InAlNSb [R3m] / rev-vdW-DF2 (remark: doubtful: it includes the strain energy of another functional's geometry) / formation energy -0.05 eV per atom
half-Heusler LiMgAs, positive charge carriers (holes) / HSE06 + SOC / highest power factor over relaxation time (300 K) 10 ×10¹⁰ W/(m K² s) / highest power factor over relaxation time (600 K) 37 ×10¹⁰ W/(m K² s) / highest power factor over relaxation time (900 K) 73 ×10¹⁰ W/(m K² s)
TbPtGa [Pnma] / r2SCAN meta-GGA / electrons per atom (filled shells, Tb 5d) 2.1 / band centre from the Fermi level (filled shells, Tb 5d) -2.85 eV / electrons per atom (filled shells, Pt 5d) 8.9 / band centre from the Fermi level (filled shells, Pt 5d) -3.68 eV / electrons per atom (filled shells, Ga 4s) 1.2 / band centre from the Fermi level (filled shells, Ga 4s) -6.80 eV
Fe10O11 [P-1] / HSE06 hybrid DFT / computed band gap 1.39 eV
Ag3AuF8 [C222] / r2SCAN meta-GGA / states at the Fermi level 0.33 per eV per atom
IrPd3As8 [R-3] / r2SCAN meta-GGA / states at Fermi level with spin-orbit coupling 0.39 per eV per atom
MgZn4HgO6 [C2] / DFT-LDA / volume 10.2 Å³ per atom
P4/mmm NbIr(100) on C2/c ZrMo2O8(001) / r²SCAN+rVV10 / shortest distance across 1.98 Å / interface dipole -1.28 eV
InAs2Se6 [C2/c], (001) facet / r²SCAN+rVV10 / surface energy 0.15 J/m²
Ag3MnPd3O8 [C2/m] / r2SCAN meta-GGA / magnetic moment 0.27 μB per atom
GeAsSe [Pnna], +1.5% biaxial strain parallel to (001) / HSE06+D3(BJ) / computed smallest direct gap 2.287 eV
romarchite (SnO), N-vacancy pair (NO–VO) / HSE06 hybrid DFT / binding energy (positive if they attract) (N_O(-1) + v_O(+2) → N_O–v_O(+1)) 0.61 eV / binding energy (positive if they attract) (N_O(-1) + v_O(0) → N_O–v_O(-1)) 0.15 eV
AcPaSi2O8 [I-4m2] / r2SCAN meta-GGA / hole mass (in the ab plane) 1.0 m_e / hole mass (along c) 7.5 m_e
cubic V3Ge (100) deposited on hexagonal NbN (10-10) / r²SCAN+rVV10 / work of separation 3.14 J/m² / shortest distance across 1.97 Å / contact potential -1.91 eV
HfCuAl [P-6m2] / r2SCAN meta-GGA / mean Bader basin volume (Hf) 15.3 Å³ / mean Bader basin volume (Cu) 20.6 Å³ / mean Bader basin volume (Al) 13.0 Å³
LaCe2YS4 [P2/m] / r2SCAN meta-GGA / electrons per atom (filled shells, La 5d) 2.2 / electrons per atom (filled shells, La 4f) 0.2 / band centre from the Fermi level (filled shells, La 4f) -2.57 eV / electrons per atom (filled shells, Ce 5d) 2.1 / electrons per atom (filled shells, Ce 4f) 1.3 / band centre from the Fermi level (filled shells, Ce 4f) -0.54 eV
C14H8Mn2N12W [P-1] / r²SCAN+rVV10 / bulk over shear modulus 1.88 / longitudinal sound speed 4.03 km/s / transverse sound speed 2.25 km/s / mean sound speed 2.50 km/s / Debye temperature 318 K / minimum lattice thermal conductivity 0.86 W/(m K)
In3Ga4P4As3 [R3m] / DFT-LDA (remark: doubtful: the gap is so narrow that the bands may be crossed or inverted) / computed smallest direct gap 0.034 eV
BaAg(SO4)2 [P-1] / r2SCAN meta-GGA / field gradient Vzz (Ag) -14.5 ×10²¹ V/m² / field gradient's asymmetry (Ag) 0.23 / field gradient Vzz (Ba) 3.76 ×10²¹ V/m² / field gradient's asymmetry (Ba) 0.67 / quadrupole coupling size (Ba) 21.5 MHz / highest NQR line (Ba) 11.5 MHz
Sr2GaNbO6 [Fm-3m] / r²SCAN shifted to the HSE06 gap / onset of direct absorption at 10 per μm 5.52 eV / direct absorption at 589 nm 0.00 per μm / efficiency of an ideal solar cell 0.5 μm thick by direct absorption 0.0 %
HfSn2SiO8 [Immm] / SevenNet-0+D3(BJ) (machine-learned potential) / volume 11.3 Å³ per atom
beta-InSe [P63/mmc], carriers: electrons / HSE06 with spin-orbit coupling where it matters, over all directions / electron effective mass 0.13 electron masses; vs experiment: InSe (phase not stated): electron mass = 0.143 m_e
BaSr2Ca6 [P42/mnm] / r2SCAN meta-GGA / quadrupole coupling size (Sr) 6.98 MHz / highest NQR line (Sr) 1.16 MHz
Ba2MnV2O8(OH) [P21/m] / r²SCAN+U / mean field temperature 96 K / Curie Weiss temperature 96 K / magnon bandwidth 25 meV